Computed values

1. melt-quenched amorphous Ga0.43Sn0.26In0.25W0.06O1.72: r2SCAN+rVV10 (remark: a learned potential made the glass) average Z*(Ga) 3.05 e, average Z*(In) 3.35 e, average Z*(O) -2.07 e, average Z*(Sn) 4.07 e, average Z*(W) 5.80 e
2. AgF5Ni in C2/c, monoclinic: HSE06 maximum absolute local magnetic moment on Ni (atomic-sphere integration) 1.71 μB
3. Cl6CsInNi in P312, trigonal: HSE06 calculated E_g 4.65 eV
4. Fe3O24P6Ti in R3, rhombohedral: r2SCAN+U per-atom electron population of the occupied O(2p) states 4.9, O 2p-band center vs. E_F (occupied states) -2.90 eV
5. Ni15SbTi4 in P4/mmm, tetragonal: r²SCAN ε_2^inter(0.5 eV) 29, ε_2^inter(0.75 eV) 43, ε_2^inter(1 eV) 34, ε_2^inter(1.25 eV) 49, ε_2^inter(1.5 eV) 53, ε_2^inter(2 eV) 40
6. AlEu3Na3P4 in P6_3mc, hexagonal, 151Eu Mössbauer resonance: r²SCAN Eu isomer shift δ (vs. EuF3) -10.0 mm/s, Mössbauer quadrupole coupling of europium -9.34 mm/s, electric field gradient (EFG) V_zz at europium nuclei -7.43 ×10²¹ V/m², η of the EFG at Eu 0.70
7. MoSSb2 in C2/m, monoclinic: r²SCAN per-atom electron population of the occupied Mo(4d) states 5.3, Mo 4d-band center vs. E_F (occupied states) -3.27 eV, per-atom electron population of the occupied Sb(5s) states 1.7, Sb 5s-band center vs. E_F (occupied states) -9.53 eV, per-atom electron population of the occupied Sb(5p) states 3.2, Sb 5p-band center vs. E_F (occupied states) -3.27 eV
8. I4/mcm Ir3Si(001)/Pnma Sr3SiO(010) interface: r2SCAN+rVV10 (remark: this method failed a lab check: work of separation) separation work 1.75 J/m^2